Computed values

Compound  Space group  Theory  Total spin moment per formula unit [μB]
IrKO2  R-3m  DFT (r2SCAN)  0.00
La5CSb3  P6_3/mcm  DFT (r2SCAN)  0.00